Calculated properties

When a self-trapped hole (STH) in TeOF2 in P21, No. 4 is calculated with r²SCAN+rVV10, the EST is 1.34 eV, the trap level above the valence band edge is 3.05 eV, the lattice distortion energy is 1.71 eV and the barrier height for site-to-site hopping is 0.80 eV. We ran r2SCAN meta-GGA on a neutral Au-on-Sc antisite (site 3 of 3) in Sc5Co2Au in Fmmm (32-atom cell) and found that its average nearest-neighbor outward relaxation at the defect site is 0.189 Å and its largest displacement magnitude among host-lattice atoms is 0.376 Å. When CdI2-type germanium diiodide is calculated with PBEsol, with the gap widened to HSE06's, the ε∞ (scissor-corrected to the HSE06 gap) is 7.5 and the static dielectric constant with the band gap corrected to the HSE06 value is 28.3. We ran r2SCAN meta-GGA on ZnMn2TiO6 in R3, No. 146 and found that its theoretical electronic band gap is 1.13 eV.